Computed values

Q: What does r²SCAN give for LaCu$_2$BiO$_2$Se$_2$ [P4mm]?
A: The wavenumber of the lowest-lying optical phonon at the Brillouin zone centre (negative if imaginary) is 43.39 cm^-1.